Calculated properties

[r2SCAN+rVV10] CsAgUS3 (space group Cmcm): net magnetic moment = 2.00 μB per formula unit
[WC] MnFe2Ni9 intermetallic (space group P4/mmm, no. 123): net magnetic moment = 14.47 μB per formula unit